Computed values

We ran PET-OMat-S (machine-learned potential) on WTiSi4 (space group P4/nmm) and found that its lowest optical phonon at the zone centre (negative if imaginary) is 92.48 cm⁻¹.